Task: estimate the DFT-r2SCAN result for Na4Br3Cl (Pm-3m).
Answer: volume of the unit cell 201.3 Å³ and number of atoms in the cell 8

Task: estimate the PET-OMat-S (machine-learned potential) result for CoTe2 (Pa-3, #205).
Answer: cell volume (12 atoms) 253.6 Å³

Task: estimate the MACE-MPA-0 (machine-learned potential) result for Ba3Co2O6 (I4/mmm, #139).
Answer: unit-cell volume (Z = 2) 352.6 Å³

Task: estimate the vdW-DF3-opt2 result for Ti2CO2 (R-3m, #166).
Answer: volume of the conventional unit cell (hexagonal axes) 166.2 Å³ and number of formula units Z 3